1. ScAl2Ge2 [P-3m1]: G0W0@r2SCAN excited-electron lifetime at 2 eV from one-shot GW 3.12 fs, inelastic mean free path (IMFP) of 2 eV electrons from G₀W₀ 1.4 nm, inelastic mean free path (IMFP) of 5 eV electrons from G₀W₀ 0.8 nm, inelastic lifetime τ of 2 eV holes in the G0W0 approximation 15.8 fs, inelastic mean free path (IMFP) of 2 eV holes from G₀W₀ 9.4 nm
2. Al3 Fe1 Hf1 Rh2 Zr2 [Amm2]: DFT (r2SCAN) compression modulus 145 GPa